1. amorphous Co70B25W5: r²SCAN (remark: a learned potential made the glass) harmonic heat capacity at 500 K 0.440 kJ/(kg K), harmonic heat capacity at 600 K 0.448 kJ/(kg K)